formula  symmetry  theory  remark  net moment [μB/atom]
Be3As2  Ia-3, no. 206  DFT (r2SCAN)  -  0.0
IrGaGe3  P3_121, no. 152  DFT (r2SCAN)  -  0.0
Zr2HIBr5  Amm2, no. 38  optB86b-vdW  -  0.0
CsTeF7  R3  DFT (r2SCAN)  -  0.0
InSnPN4  I-4, no. 82  DFT (r2SCAN)  -  0.0
CsRbAu  Pnma, no. 62  DFT (r2SCAN)  -  0.0
Ni7Cu  P-6m2  DFT (PBE)  -  0.5
Ta7Mo2Sn  P4/nmm, no. 129  r2SCAN+rVV10  -  0.0
SrCoF6  R-3  r2SCAN+U  the magnetic order is undecided  0.1
Cs3NiO2(O2)2  C2/c, no. 15  r2SCAN+U  -  0.0
CsFeNbO4  I-4, no. 82  r2SCAN+rVV10  -  0.0
hexagonal antiperovskite Ba3SbN  -  r2SCAN+rVV10  -  0.0
IrBi4Br2  I4/m, no. 87  DFT (PBE)  -  0.0
Y3GaAlSi4  P3m1, no. 156  DFT (PBEsol)  -  0.0
CsCu3Se2  P-3m1, no. 164  hybrid DFT (HSE06)  -  0.0
Li2MgZrO4  I-4m2  DFT (r2SCAN)  -  0.0
Be3CrO6  P31m, no. 157  DFT (r2SCAN)  -  0.0
CaLa3H8  Pm-3m, no. 221  DFT (r2SCAN)  the magnetic order is undecided  0.0
BaSr2Ag3P3  P-62m, no. 189  DFT (r2SCAN)  -  0.0
KNaCl2  I41/amd  r2SCAN+rVV10  -  0.0
In2MoS2  P3m1, no. 156  DFT (PBEsol)  -  0.0
Y5Pd2Tl  Cmcm, no. 63  DFT (r2SCAN)  -  0.1
LiAsF6  Fm-3m  DFT (r2SCAN)  -  0.0
BaB2O2F4  P2_1/c, no. 14  DFT (r2SCAN)  -  0.0
WMo2Se6  P-6m2  r2SCAN+D4  -  0.0
SmAg4In  R3m, no. 160  DFT (r2SCAN)  4f moments left out  0.0
Cr(SO4)F  C2/c  DFT (PBE)  -  0.0
Y2Cu  Pnma, no. 62  DFT (r2SCAN)  -  0.0
Nb2CP MAX phase  -  DFT (r2SCAN)  -  0.0
Sc2RuCu  Fm-3m, no. 225  DFT (r2SCAN)  -  0.0
Bi4MgNb2O12  I4/mmm, no. 139  DFT (r2SCAN)  -  0.0
SnMoO4  P2_13, no. 198  DFT (r2SCAN)  -  0.0